DFT results

r²SCAN gives CsPbSb [#44] a mass per unit volume of 5.91 g/cm^3 and a cohesive energy of the solid of 2.47 eV per atom.